Computed values

Within r²SCAN, K2Th(BO3)2 (space group R-3m) is found to have a field gradient Vzz (K) of 1.76 ×10²¹ V/m², a field gradient's asymmetry (K) of 0.00, a quadrupole coupling size (K) of 2.57 MHz, a highest NQR line (K) of 1.29 MHz, a field gradient Vzz (Th) of -18.3 ×10²¹ V/m² and a field gradient's asymmetry (Th) of 0.00. BaCa5Te6 (space group C2/m) was studied in r²SCAN+rVV10 (remark: without LO-TO splitting), where its top optical phonon equals 215 cm-1. Within r²SCAN+U+rVV10, MnInIBr2 (space group P21/m) is found to have a nearest neighbours (Mn–Br) of 2.52 Å, a nearest neighbours (Mn–I) of 2.71 Å and a nearest neighbours (In–Br) of 3.18 Å. Within MACE-MPA-0 (machine-learned potential), Ru2ZrN (space group Cmmm, #65) is found to have an energy of formation of -0.3 eV/atom. Mg4W2O9 (space group C2/c, #15) was studied in r²SCAN+U, where its bulk over shear modulus equals 2.05, its longitudinal sound speed equals 6.42 km/s, its transverse sound speed equals 3.49 km/s, its mean sound speed equals 3.89 km/s, its Debye temperature equals 526 K and its minimum lattice thermal conductivity equals 1.5 W/(m K). Within r²SCAN, Ca3Ag3Sn (space group C2/m, #12) is found to have a states at the Fermi level of 0.47 per eV per atom. Sc3As2S (space group P-3m1, #164) was studied in r²SCAN, where its resistivity from phonons at 300 K (in the basal plane) equals 19.25 μΩ cm, its resistivity from phonons at 300 K (along c) equals 19.25 μΩ cm, its electron-phonon coupling constant λ equals 0.253 and its electrons' mean free path at 300 K equals 9.908 nm. Within r²SCAN+rVV10, C2H5Cl3O (space group Pca2_1, #29) is found to have an elastic constant (C44) of 5.9 GPa, an elastic constant (C55) of 7.0 GPa and an elastic constant (C66) of 4.3 GPa. Within r²SCAN+SOC, C9H12N2O3 (space group P-1, #2) is found to have a valence spin splitting of 0.00 meV, a valence spin splitting coefficient α of 0.00 eV Å, a conduction spin splitting of 0.00 meV and a conduction spin splitting coefficient α of 0.00 eV Å. Within SevenNet-l3i5 (machine-learned potential), Nb2TaMo (space group Fm-3m, #225) is found to have a shear modulus (Hill average) of 22.32 GPa, a Young's modulus (Hill average) of 64.61 GPa, an elastic constant C11 of 257.0 GPa, an elastic constant C12 of 179.5 GPa, an elastic constant C44 of 15.17 GPa and a Poisson's ratio (Hill average) of 0.448. CaSn2Te3 (space group Immm, #71) was studied in r²SCANh, where its calculated band gap equals 1.0 eV. A (001)-oriented surface of Rh5CuAl6 (space group Immm, #71) (slab thickness = 19.1 Å) was studied in r²SCAN, where its surface energy equals 1.7 J/m2. Fe3OF5 (space group Pmn2_1, #31) was studied in r²SCAN+U, where its energy of formation equals -2.4 eV/atom. Within r²SCAN+U+rVV10, Ni2Ge(BO3)2 (space group R-3, #148) is found to have an electrons per atom (filled shells, Ni 3d) of 8.2, a band centre from the valence band top (filled shells, Ni 3d) of -3.55 eV, an electrons per atom (filled shells, Ge 4s) of 1.9, a band centre from the valence band top (filled shells, Ge 4s) of -4.97 eV, an electrons per atom (filled shells, Ge 4p) of 1.0 and a band centre from the valence band top (filled shells, Ge 4p) of -4.86 eV. Within r²SCAN, the (110) surface of CaCu5Al7 (space group Imm2) (ending in Al over Al and Cu3Al) is found to have a work function of 4.2 eV. VNb3 (space group Fm-3m, #225) was studied in PBEsol, where its bulk modulus equals 183 GPa. Within r²SCAN+rVV10, PdPtSe4 (space group P2/m, #10) is found to have an interband ε2 (0.5 eV) of 22, an interband ε2 (0.75 eV) of 30, an interband ε2 (1 eV) of 43, an interband ε2 (1.25 eV) of 40, an interband ε2 (1.5 eV) of 27 and an interband ε2 (2 eV) of 26. Within r²SCAN, ZrTi2Ni4As4 (space group Pm, #6) is found to have an elastic constant (C46) of 0.5 GPa. LaIrCuIn5 (space group Imm2, #44) was studied in r²SCAN, where its unscreened plasma energy of free electrons equals 4.18 eV, its least unscreened plasma energy over polarisations equals 3.57 eV, its lowest plasmon equals 12.26 eV, its plasmonic quality −ε1/ε2 at 633 nm equals 0.17, its sunlight absorbed by an opaque piece equals 38 % and its daylight through a 10 nm film equals 20 %. Bi24NbSb7S48 (space group P1, #1) (treated as non-magnetic) was studied in r²SCAN+rVV10, where its density equals 6.10 g/cm³, its cohesive energy equals 3.33 eV/atom and its states at Fermi level equals 0.114 per eV per atom. Rb4PbP2S8 (space group Ibam, #72) was studied in r²SCAN+rVV10, where its volume equals 27 Å³/atom. AgMgAsO4 (space group I-4, #82) was studied in r²SCAN, where its hole mass (in the ab plane) equals 9.4 m_e and its hole mass (along c) equals 8.8 m_e. Ag5Cr2F12 (space group C2/m, #12) was studied in r²SCAN+U, where its rms displacement at 298 K (Ag, a) equals 0.128 Å, its rms displacement at 298 K (Ag, b) equals 0.136 Å, its rms displacement at 298 K (Ag, c) equals 0.161 Å, its rms displacement at 298 K (Cr, a) equals 0.115 Å, its rms displacement at 298 K (Cr, b) equals 0.087 Å and its rms displacement at 298 K (Cr, c) equals 0.125 Å. Within r²SCAN+rVV10, Rb2Sc2PaS6 (space group C2/m, #12) is found to have an electrons per atom (filled shells, S 3p) of 4.8 and a band centre from the valence band top (filled shells, S 3p) of -3.71 eV. Within r²SCAN shifted to the HSE06 gap, K2CuRhCl6 (space group Fm-3m) is found to have a refractive index at long wavelengths of 2.44, an electronic permittivity of 5.93, a refractive index at 589 nm of 3.07, an onset of direct absorption at 1 per μm of 2.36 eV, a calculated onset above band gap of 0.90 eV and an onset of direct absorption at 10 per μm of 2.43 eV. CoNiRh4Ga2 (space group P4/mmm, #123) was studied in r²SCAN, where its magnetisation equals 0.56 T and its spin polarisation at Fermi level equals -57 %. RuCo8 (space group I4/mmm, #139) was studied in PBEsol, where its volume equals 11 Å³/atom. SrAlGeF (space group P4/nmm, #129) was studied in HSE06+SOC, where its undoped Seebeck coefficient (300 K) equals 35 μV/K, its undoped Seebeck coefficient (600 K) equals 50 μV/K and its undoped Seebeck coefficient (900 K) equals 51 μV/K. Within PET-MAD-S 1.6 (machine-learned potential), GeSi11 (space group P3m1, #156) is found to have an elastic constant C44 of 45.65 GPa, a Poisson's ratio (Hill average) of 0.237, a Vickers hardness (empirical estimate) of 8.282 GPa, a longitudinal speed of sound in a polycrystal of 7.844 km/s, a transverse speed of sound in a polycrystal of 4.603 km/s and an elastic Debye temperature of 556.0 K. Within r²SCAN+rVV10, ordered LaSe0.5S0.5 (space group Pmmn, #59) is found to have an electrons per atom (filled shells, La 5d) of 2.1, an electrons per atom (filled shells, La 4f) of 0.2, a band centre from the Fermi level (filled shells, La 4f) of -2.33 eV, an electrons per atom (filled shells, Se 4p) of 4.4, a band centre from the Fermi level (filled shells, Se 4p) of -4.40 eV and an electrons per atom (filled shells, S 3p) of 4.5. amorphous La64Ti36 oxide was studied in r²SCAN+rVV10 (remark: a learned potential made the glass; this method failed its lab check; its conductivities tend to be low), where its Allen-Feldman thermal conductivity (100 K) equals 0.406 W/(m K), its Allen-Feldman thermal conductivity (150 K) equals 0.548 W/(m K), its Allen-Feldman thermal conductivity (200 K) equals 0.649 W/(m K), its Allen-Feldman thermal conductivity (250 K) equals 0.719 W/(m K), its Allen-Feldman thermal conductivity (400 K) equals 0.828 W/(m K) and its Allen-Feldman thermal conductivity (500 K) equals 0.860 W/(m K). Within r²SCAN shifted to the HSE06 gap, Hg7O3Cl2 (space group Pbcm, #57) is found to have a calculated onset above band gap of 0.33 eV, an onset of direct absorption at 10 per μm of 2.85 eV, a direct absorption at 589 nm of 0.96 per μm and an efficiency of an ideal solar cell 0.5 μm thick by direct absorption of 17.4 %.